NpCd11 (space group Pm-3m) by r²SCAN -> formation energy from the elements -0.10 eV atom⁻¹
CaPd2In2 (space group P4/nmm) by r²SCAN -> bare Drude plasma energy 5.23 eV, minimum unscreened ħω_p over polarizations 4.02 eV, lowest plasmon energy 10.07 eV, −Re(ε)/Im(ε) at a wavelength of 633 nm 1.2, absorptance averaged over the solar spectrum in the opaque limit 27 %, luminous transmittance of a 10 nm thick film 43 %
Ca2Pd2Ge (space group Fdd2) by phonons alone in r2SCAN, at 300 K -> electron mean free path λ at 300 K (r2SCAN, with any SOC correction) 9.5 nm, phonon contribution to the electrical resistivity at 300 K 74.02 μΩ·cm
La0.61Al0.29Ba0.1OxNy glass (N/(N+O) = 0.31) by r2SCAN+rVV10 (remark: a learned potential made the glass) -> harmonic lattice specific heat C_V at 500 K 0.409 J g⁻¹ K⁻¹, harmonic lattice specific heat C_V at 600 K 0.420 J g⁻¹ K⁻¹
V2B3 (space group Cmcm), +1% (001) biaxial strain by r²SCAN -> lowest zone-center optical phonon frequency (negative if imaginary) 186.1 1/cm
BaAuGa11 (space group C2/m) by r²SCAN -> CIELAB lightness L* 92, redness (a*) 0.00, colour coordinate b* 0.00, chroma (C*_ab) 0.00
wurtzite ZnO (space group P63mc), Na on Zn's site by r2SCAN with HSE06 band edges (remark: further charges may be stable) -> number of unpaired electrons (q = 0) 1, number of unpaired electrons (q = -1) 0.00
In0.95Zn0.05O1.475 glass by r2SCAN+rVV10 (remark: a learned potential made the glass; this method failed its lab check; its conductivities tend to be low) -> harmonic Allen-Feldman heat conductivity at 300 K 0.798 W/m-K, thermal diffusivity κ/(ρc) at 300 K 0.323 mm²/s
SrCuO2(O2) (space group P-1), (011) surface, top layer O, then SrO, from the bulk band edges by r²SCAN -> surface EA 4.47 eV
IrPS (space group Pmn21), temperature: 300 by r²SCAN -> phonon thermal conductivity κ_ph in the direction where it is highest, from the Boltzmann equation with r2SCAN at 300 K 73.69 W/m-K, Tr(κ_L)/3 of the isotopically pure material at 300 K (BTE, r2SCAN functional) 56.30 W/m-K, Γ_4ph/Γ_total of heat-carrying phonons at 300 K (r2SCAN, BTE) 2.0 %, mean free path above which phonons carry half of the heat at 300 K (Boltzmann transport, r²SCAN) 209.4 nm, aa component of the lattice thermal conductivity tensor at 300 K (BTE with r2SCAN force constants) 73.69 W/m-K, r2SCAN lattice thermal conductivity κ_L in the b direction at 300 K from the phonon Boltzmann equation 39.43 W/m-K
ordered LiNbSe1.5S0.5 (space group P3m1) by r2SCAN0+SOC -> theoretical E_gap 1.77 eV
lithium hexachloroniobate (space group R-3), Nb-site Mo by r2SCAN+rVV10 with HSE06 band edges (remark: The perfect crystal gains by a distortion that a defect or a carrier set off in another calculation, so it is probably unstable at 0 K, and these numbers are for the undistorted form) -> emission bandwidth at 300 K for hole capture by a center of charge 0 0.41 eV
Mg3Y3CuGe2 (space group P-62m), neutral vacancy on the Y sublattice, 27-site supercell by LDA -> D(E) averaged from about 0.4 eV below to about 0.4 eV above E_F 0.384 states/eV per atom
L12 Ni3Fe (space group Pm-3m) by BLYP -> D(E) averaged from about 0.2 eV below to about 0.2 eV above E_F 0.721 states/eV per atom, spin polarisation of the electronic states near the Fermi level -59.68 %, maximum local spin moment 2.772 Bohr magnetons; vs experiment: ordered moment = 2.97 μB (Cu3Au type (L1_2), for Fe, 298 K, neutron diffraction and magnetization)
LuB2/Si (100) by r2SCAN with HSE06 band edges (remark: this method failed its lab check) -> electron injection barrier 0.43 eV, hole injection barrier 0.69 eV
Pd14CuGe (space group Amm2) by r²SCAN -> theoretical E_gap 0.00 eV
C10H9N (space group P21/c) by r2SCAN+rVV10 -> formation energy from the elements -0.02 eV atom⁻¹
CdBe7S5Se3 (space group P3m1) by r2SCAN0+SOC -> theoretical lowest direct bandgap 3.898 eV
YRhGe2 (space group Immm), neutral vacancy on the Ge sublattice, 4i site at (0, 0, 0.42), Ge-rich conditions by r²SCAN -> energy of formation with atoms fixed at their unrelaxed positions 2.35 eV, net magnetic moment change Δμ 0.0 Bohr magnetons
ZrN/3C-SiC (110) by r²SCAN -> interface energy per unit area 2.44 J/m²
CaY2ScSe4 (space group P2/m) by r²SCAN -> shear modulus of elasticity 42.5 GPa, Young modulus 107 GPa, Poisson ratio 0.26, crystal density 5.14 g/cc, K 75.0 GPa, universal anisotropy index A^U 1.5
BaSr2O3 (space group C2/m) by r2SCAN+D4 -> formation energy from the elements -2.93 eV atom⁻¹
Sr2Rh2Zn3 (space group C2/m) by r²SCAN -> density of states at the Fermi level 0.44 per eV per atom
B4N3P (space group Pm) by rSCAN (remark: doubtful: it includes the strain energy of another functional's geometry) -> formation energy from the elements -0.61 eV atom⁻¹
Y2O3-TiO2-SiO2-Ta2O5 glass (27 mol% SiO2, 22.3 mol% Y2O3 and 12.8 mol% Ta2O5, balance TiO2) by r2SCAN with HSE06's shift (remark: a learned potential made the glass) -> theoretical Tauc gap 4.502 eV, RI at 633 nm 1.998
Hf2Ni2AlSb (space group I-42d), hole-type charge carriers by r2SCAN + spin-orbit coupling (remark: The undoped crystal's own electrons and holes change the coefficient by 10 μV/K or more up to 10¹⁹ per cm³ at 600 K and up to 10²⁰ at 900 K, and the second set's often at heavier doping and lower temperature too. Those values, of which some even have their sign reversed, hang on the gap, and on giving electrons and holes the same relaxation time. HSE06 gives these bands a gap of 0.59 eV) -> Seebeck coefficient S at T = 900 K and doping concentration 1e+18 cm⁻³ -252 uV/K, Seebeck coefficient S at T = 900 K and doping concentration 1e+19 cm⁻³ -119 uV/K, Seebeck coefficient S at T = 900 K and doping concentration 1e+20 cm⁻³ 355 uV/K, Seebeck coefficient S at T = 900 K and doping concentration 1e+21 cm⁻³ 214 uV/K
ScCoPtAl (space group F-43m) by r²SCAN (remark: metallic, and in good metals electrons carry most of the heat) -> K/G 2.00, longitudinal wave speed c_L 5.26 km s⁻¹, shear wave velocity 2.88 km s⁻¹, Debye velocity 3.21 km s⁻¹, Debye temperature T_D 389 K, minimum lattice thermal conductivity 1.0 W/m-K
ZrPd3/Ge (110) by r²SCAN -> interface energy per unit area 0.85 J/m²
Mg8RuIr2 (space group Immm) by r²SCAN -> ρλ along the worst axis 31.1 ×10⁻¹⁶ Ω m²
In3Sn2 (space group R-3m) by r²SCAN -> In 5s projected DOS at the Fermi level (states/eV per In atom) 0.14, In 5p projected DOS at the Fermi level (states/eV per In atom) 0.31, Sn 5s projected DOS at the Fermi level (states/eV per Sn atom) 0.092, Sn 5p projected DOS at the Fermi level (states/eV per Sn atom) 0.43
Ni6Cd2TlSn2 (space group R-3m) by r²SCAN -> formation energy from the elements -0.06 eV atom⁻¹
ZrTi2Ni9 (space group R-3m) by HSE06 + spin-orbit coupling -> S_a (undoped, 300 K) 1 uV/K, S_a (undoped, 600 K) 9 uV/K, S_a (undoped, 900 K) 21 uV/K, c-axis Seebeck coefficient α_c (undoped, T = 300 K) -12 uV/K, c-axis Seebeck coefficient α_c (undoped, T = 600 K) -6 uV/K, c-axis Seebeck coefficient α_c (undoped, T = 900 K) 9 uV/K